## trigonal ZrHf2S6 in P-31m
DFT (PBE) results
mass per unit volume: 4.47 g cm⁻³
energy above the lowest-energy combination of other phases: 0 meV atom⁻¹
atomisation energy per atom: 5.73 eV/atom